Calculated properties

r2SCAN+rVV10 gives C₁₂H₁₀N₂O₅ [P1̄, No. 2] a m_e* (5° from [111]) of 20 m_0 and an effective mass of conduction electrons along a direction inclined 34° to the reciprocal lattice vector a* of 40 m_0.